Simulation summary

yttrium tungsten oxide (Y2W3O12) (P2_1/c, monoclinic) was studied in r2SCAN, where its conventional cell volume (Z = 4) equals 907.1 Å³.
Within MACE-MPA-0 (machine-learned potential), YTlSSe (R3m, rhombohedral) is found to have a cell volume (hexagonal axes) of 340.1 Å³ and a number of formula units Z of 3.